Computed values

r²SCAN run on Co4MoTa [P-3m1, trigonal] finished: formation energy = -0.02 eV/atom